DFT (r2SCAN) predicts that a neutral O vacancy in MgSiO₃ [Pbca] (8c position, (x, y, z) = (0.17, 0.2, 0.72), oxygen-rich environment) has a unrelaxed formation energy of 6.83 eV and a change of net moment of 0.0 μB.

DFT (r2SCAN) gives a neutral Ti vacancy in Ti5Si4 [Pnma] (site 8d at 0.16 0.63 0.83, Ti-rich) a unrelaxed formation energy of 3.36 eV and a change of net moment of 0.0 μB.

DFT (r2SCAN) predicts that a neutral Hf vacancy in Zr₄HfN₄ [I4/m] (Hf-rich regime) has a unrelaxed formation energy of 3.26 eV and a change of net moment of 0.0 μB.

DFT (r2SCAN) gives a neutral Tl vacancy in Pd₂TlSe₃ [P-3m1] (Tl-rich regime) a unrelaxed formation energy of 1.24 eV.

DFT (r2SCAN) predicts that a neutral Ga vacancy in Ga₅Ni₆Mg [Cmmm] (Wyckoff 4j, x = 0, y = 0.34, z = 0.5, gallium-rich growth) (remark: ends as Ni on Ga's site beside a vacancy of Ni) has a unrelaxed formation energy of 1.86 eV and a change of net moment of 0.0 μB.

DFT (r2SCAN) predicts that a neutral La vacancy in La3Pt4 [R-3] (La-rich) has a unrelaxed formation energy of 4.35 eV and a change of net moment of 0.0 μB.

DFT (r2SCAN) gives a neutral Mg vacancy in Mg2PtSi [P63/mmc] (Mg-rich) a unrelaxed formation energy of 0.70 eV and a change of net moment of 0.0 μB.

r²SCAN+rVV10 predicts that a neutral S vacancy in SnAg₂Se₂S [Cmc2₁] (S-rich regime) has a unrelaxed formation energy of 2.71 eV and a change of net moment of 0.0 μB.

DFT (r2SCAN) gives a neutral As vacancy in LaAsO₄ [I4₁/a] (As-rich regime) a unrelaxed formation energy of 13.39 eV and a change of net moment of 1 μB.

DFT (r2SCAN) predicts that a neutral Ni vacancy in Ga₂NiHf₆ [P-62m] (Ni-rich regime) has a unrelaxed formation energy of 2.20 eV and a change of net moment of 0.0 μB.

r²SCAN+rVV10 gives a neutral Se vacancy in příbramite (CuSbSe₂) [Pnma] (4c position, (x, y, z) = (0.38, 0.25, 0.6), selenium-rich environment) a unrelaxed formation energy of 2.61 eV and a change of net moment of 0.0 μB.

DFT (r2SCAN) predicts that a neutral Ti vacancy in Ti₈BiO₇ [Cmmm] (4h site at (0.33, 0, 0.5), Ti-rich conditions) has a unrelaxed formation energy of 1.86 eV.

r²SCAN+rVV10 predicts that a neutral Se vacancy in Sr2P2Se6 [P21/c] (site 4e at 0.37 0.0 0.77, Se-rich) has a unrelaxed formation energy of 1.48 eV and a change of net moment of 0.0 μB.

DFT (r2SCAN) gives a neutral N vacancy in GaCr₃N [P-4m2] (N-rich regime) a unrelaxed formation energy of 2.61 eV and a change of net moment of 0.0 μB.

DFT (r2SCAN) gives a neutral La vacancy in La6MnGe2S14 [P3] (site 3d at 0.36 0.23 0.51, La-rich) a unrelaxed formation energy of 9.53 eV and a change of net moment of 1 μB.

DFT (r2SCAN) predicts that a neutral O vacancy in In₂Ca₄O [I4₁/amd] (O-rich regime) has a unrelaxed formation energy of 7.02 eV.

DFT (r2SCAN) predicts that a neutral Co vacancy in D03 CoFe₃ [Fm-3m] (Co-rich regime) has a unrelaxed formation energy of 3.28 eV and a change of net moment of -1.7 μB.

DFT (r2SCAN) predicts that a neutral Hf vacancy in TaHf₅C₆ [C2/m] (lattice site 2a (0 0 0), μ_Hf at the Hf-rich limit) has a unrelaxed formation energy of 9.06 eV and a change of net moment of 0.0 μB.

DFT (r2SCAN) predicts that a neutral Hf vacancy in Hf5N2 [C2/c] (site 8f at 0.1 0.43 0.96, Hf-rich) has a unrelaxed formation energy of 4.14 eV.

DFT (r2SCAN) predicts that a neutral Si vacancy in Ni₃Y₂Si₅ [Ibam] (Wyckoff site 8g, x = 0, y = 0.24, z = 0.25, silicon-rich environment) has a unrelaxed formation energy of 1.81 eV and a change of net moment of 0.0 μB.

DFT (r2SCAN) predicts that a neutral Cu vacancy in Al₄CuIr₂ [R-3m] (Cu-rich regime) has a unrelaxed formation energy of 0.90 eV and a change of net moment of 0.0 μB.

DFT (r2SCAN) gives a neutral Ir vacancy in CaIrO3 [Pnma] (Ir-rich) a unrelaxed formation energy of 4.35 eV and a change of net moment of 3.4 μB.

r²SCAN+rVV10 predicts that a neutral As vacancy in As8Se3 [R-3m] (site 6c at 0 0 0.36, As-rich) has a unrelaxed formation energy of 0.54 eV.

DFT (r2SCAN) gives a neutral Ba vacancy in ZnBaSiO₄ [P6₃] (2b site (1/3, 2/3, 0.03), Ba-rich conditions) a unrelaxed formation energy of 11.24 eV and a change of net moment of 2 μB.

r²SCAN+rVV10 predicts that a neutral Ga vacancy in luzonite-type GaIn₃As₄ [P-43m] (Ga-rich regime) has a unrelaxed formation energy of 3.98 eV.

DFT (r2SCAN) predicts that a neutral Nb vacancy in Nb2O2(Se2O5)(SeO3)2 [Pc] (site 2a at 0.35 0.49 0.89, Nb-rich) has a unrelaxed formation energy of 18.84 eV and a change of net moment of 1 μB.

DFT (r2SCAN) predicts that a neutral O vacancy in Cr₂BaRb₂O₈ [R-3m] (6c position, (x, y, z) = (0, 0, 0.33), oxygen-rich environment) has a unrelaxed formation energy of 4.48 eV and a change of net moment of 0.0 μB.

DFT (r2SCAN) predicts that a neutral Y vacancy in CaC2-type YC₂ (Y-rich regime) has a unrelaxed formation energy of 5.11 eV.

DFT (r2SCAN) gives a neutral F vacancy in Zr₂AgBaF₁₁ [I4₁/a] (16f (0.07, 0.04, 0.17), under fluorine-rich growth conditions) a unrelaxed formation energy of 6.17 eV and a change of net moment of 1 μB.

DFT (r2SCAN) gives a neutral Cu vacancy in tetragonal CuSrO₂ (Cu-rich regime) a unrelaxed formation energy of 2.89 eV and a change of net moment of 0.4 μB.

DFT (r2SCAN) gives a neutral S vacancy in Ho₃LaS₆ [P2₁/m] (Wyckoff position 2e at (0.48, 0.25, 0.11), S-rich limit) a unrelaxed formation energy of 4.37 eV and a change of net moment without 4f moments of 0.0 μB.

DFT (r2SCAN) gives a neutral Au vacancy in InAuCa [Pnma] (Au-rich regime) a unrelaxed formation energy of 1.85 eV.